First-principles data

As measured, ZnTe (F-43m) has a linear thermal expansion coefficient of 8.2 10⁻⁶/K (300 K), a Grüneisen parameter of 0.07 (zincblende, low-temperature limit, from thermal expansion), a heat capacity of 51 J/(mol K) (sphalerite, 298 K) and a standard entropy of 77.8 J/(mol K) (zincblende, 298 K). According to PET-OMAD-S (machine-learned potential), zinc blende ZnTe has a direction-averaged CLTE at room temperature of 8.358 ×10⁻⁶ K⁻¹, a mode-averaged Grüneisen parameter at room temperature of 0.864, a C<sub>P</sub>(T = 300 K) of 48.36 J/(mol K) and an entropy at 298.15 K of 81.62 J/(mol K).

At the PET-OMAD-S (machine-learned potential) level, ScAl2N3 in I-4m2 shows a minimum optical phonon frequency ω<sub>min</sub> at the Γ point (imaginary modes negative) of 209.8 cm-1, a direction-averaged CLTE at room temperature of 3.673 ×10⁻⁶ K⁻¹, a mode-averaged Grüneisen parameter at room temperature of 0.810, a C<sub>P</sub>(T = 300 K) of 100.26 J/(mol K) and an entropy at 298.15 K of 75.78 J/(mol K).

According to r²SCAN+rVV10, quasi-harmonic to first order, at constant pressure, K<sub>2</sub>LaClF<sub>4</sub> in P4/mmm, tetragonal has a C<sub>p</sub>(300 K) from r2SCAN of 189.6 J/(mol K).

According to self-consistent phonons (a learned potential corrected by r²SCAN, on DFT's structure as the potential relaxed it when warm), PtSnSe in Pca2<sub>1</sub>, orthorhombic (temperature: 300) has a F<sub>vib</sub>(300 K, SCPH, r2SCAN-corrected MLIP) of -28.6 meV/atom, a lattice vibrational entropy at room temperature (SCPH, ML force field corrected to r2SCAN) of 106.5 J/(mol K), a minimum T with no imaginary phonon modes (SCPH + r²SCAN-corrected MLIP) of 0.0 K and a SCPH anharmonicity σ at room temperature excluding zero-point fluctuations (interatomic potential corrected to the r2SCAN level) of 0.16.